WMoO6 (Amm2), +3.38% shear strain between [010] and [001]
functional: vdW-DF-C09
ΔE vs. the undeformed cell: 2.941 meV atom⁻¹
shear stress τ: 1.946 GPa

hcp Mg, (0001)-plane biaxial strain: +3%, cell clamped out of plane
functional: PBE
remark: doubtful
ΔE vs. the undeformed cell: 10.75 meV atom⁻¹

TaNb2P3 (Cm), +1.5% shear strain between [001] and [010]
functional: PBEsol
ΔE vs. the undeformed cell: 2.228 meV atom⁻¹
shear stress τ: 3.069 GPa

MgPtTiO$_{4}$ (Imma, No. 74), uniaxial strain ∥ [001]: +2%
functional: MACE-MPA-0 (machine-learned potential)
ΔE vs. the undeformed cell: 0.796 meV atom⁻¹
uniaxial stress (tension positive): 1.138 GPa

wurtzite AlN (P6$_{3}$mc, No. 186), uniaxial strain ∥ [11$\bar{2}$0]: -1.5%
functional: MEAM (force field)
ΔE vs. the undeformed cell: 1.473 meV atom⁻¹
uniaxial stress (tension positive): -3.119 GPa

cubic CdF$_{2}$, (001)-plane biaxial strain: +2.25%, cell clamped out of plane
functional: PET-OMat-S (machine-learned potential)
ΔE vs. the undeformed cell: 8.979 meV atom⁻¹
average in-plane stress (σ$_{xx}$ + σ$_{yy}$)/2 (tensile > 0): 4.492 GPa

hcp Zn (P6$_{3}$/mmc, No. 194), under biaxial strain of +1.5% in the (11$\bar{2}$0) plane
functional: PBEsol
remark: doubtful
ΔE vs. the undeformed cell: 3.513 meV atom⁻¹

wurtzite GaN, under biaxial strain of -2.25% in the (0001) plane
functional: LDA
ΔE vs. the undeformed cell: 16.37 meV atom⁻¹
average in-plane stress (σ$_{xx}$ + σ$_{yy}$)/2 (tensile > 0): -10.87 GPa

zinc-blende AlP, uniaxial strain ∥ [111]: +1%
functional: GFN1-xTB (tight binding)
ΔE vs. the undeformed cell: 0.784 meV atom⁻¹
uniaxial stress (tension positive): 1.139 GPa

ordered Sn$_{0.5}$Ge$_{0.25}$Si$_{0.25}$ (P$\bar{4}$m2, No. 115), uniaxial strain ∥ [001]: +3%
functional: LDA
ΔE vs. the undeformed cell: 5.808 meV atom⁻¹
uniaxial stress (tension positive): 2.391 GPa

MnSiN$_{2}$ (Pna2$_{1}$, No. 33), sheared by +3% between the [100] and [001] axes
functional: MACE-MPA-0 (machine-learned potential)
ΔE vs. the undeformed cell: 1.507 meV atom⁻¹
shear stress τ: 1.463 GPa

rock-salt YbSe (Fm$\bar{3}$m, No. 225), under biaxial strain of +3% in the (001) plane
functional: PBEsol
remark: 4f levels left out
ΔE vs. the undeformed cell: 19.29 meV atom⁻¹
average in-plane stress (σ$_{xx}$ + σ$_{yy}$)/2 (tensile > 0): 3.927 GPa

ordered Mg$_{0.5}$Hg$_{0.5}$S (P$\bar{4}$m2, No. 115), under biaxial strain of +2% in the (001) plane
functional: LDA
ΔE vs. the undeformed cell: 2.654 meV atom⁻¹
average in-plane stress (σ$_{xx}$ + σ$_{yy}$)/2 (tensile > 0): 0.913 GPa

Sn$_{2}$PtS$_{2}$Se$_{4}$, free-standing 2D crystal, in-plane ε$_{xx}$ = ε$_{yy}$ = +3.2%
functional: PBE
ΔE vs. the undeformed cell: 20.93 meV atom⁻¹
average in-plane stress σ$_{2D}$ (+ tensile, − compressive): 2.365 N/m

Si$_{4}$GeC$_{3}$ (P$\bar{4}$3m, No. 215), under biaxial strain of +2% in the (001) plane
functional: PBEsol
ΔE vs. the undeformed cell: 8.362 meV atom⁻¹
average in-plane stress (σ$_{xx}$ + σ$_{yy}$)/2 (tensile > 0): 5.543 GPa

face-centered tetragonal In, uniaxial strain ∥ [100]: +2.4%
functional: r2SCAN
remark: doubtful: the k-mesh, or the interpolation on it, may be too coarse
ΔE vs. the undeformed cell: -0.565 meV atom⁻¹
uniaxial stress (tension positive): 0.185 GPa

hexagonal InN, uniaxial [0001] strain of +1%, laterally clamped
functional: PBE+D4
ΔE vs. the undeformed cell: 0.897 meV atom⁻¹
uniaxial stress (tension positive): 2.146 GPa

T2-MgAl2C2 (P-3m1), -3% uniaxial strain along [11-20]
functional: PET-OMat-S (machine-learned potential)
ΔE vs. the undeformed cell: 8.016 meV atom⁻¹
uniaxial stress (tension positive): -7.837 GPa

Li2O (Fm-3m), -2% biaxial strain in the (001) plane
functional: PBEsol
ΔE vs. the undeformed cell: 4.691 meV atom⁻¹
average in-plane stress (σ$_{xx}$ + σ$_{yy}$)/2 (tensile > 0): -4.867 GPa

GaAlO$_{3}$ (R32, No. 155), under biaxial strain of +1.5% in the (0001) plane
functional: PET-OMAD-S (machine-learned potential)
ΔE vs. the undeformed cell: 6.099 meV atom⁻¹
average in-plane stress (σ$_{xx}$ + σ$_{yy}$)/2 (tensile > 0): 7.013 GPa

fluorite CaF$_{2}$, under biaxial strain of +4.5% in the (001) plane
functional: PET-OMat-S (machine-learned potential)
ΔE vs. the undeformed cell: 28.57 meV atom⁻¹
average in-plane stress (σ$_{xx}$ + σ$_{yy}$)/2 (tensile > 0): 6.772 GPa

rutile SnO$_{2}$ (P4$_{2}$/mnm, No. 136), (001)-plane biaxial strain: -3%, cell clamped out of plane
functional: AM05+SOC
ΔE vs. the undeformed cell: 30.98 meV atom⁻¹
average in-plane stress (σ$_{xx}$ + σ$_{yy}$)/2 (tensile > 0): -14.13 GPa

tetragonal PbTiO3 (P4mm), +1.6% biaxial strain in the (001) plane
functional: SevenNet-0 (machine-learned potential)
remark: doubtful: it relaxed to a cell whose proportions differ from the given one's by over 8%
ΔE vs. the undeformed cell: 2.995 meV atom⁻¹
average in-plane stress (σ$_{xx}$ + σ$_{yy}$)/2 (tensile > 0): 2.032 GPa

WMo3S8 (Pmm2), +3% biaxial strain in the (010) plane
functional: PBE+D3(BJ)
ΔE vs. the undeformed cell: 25.72 meV atom⁻¹
average in-plane stress (σ$_{xx}$ + σ$_{yy}$)/2 (tensile > 0): 7.754 GPa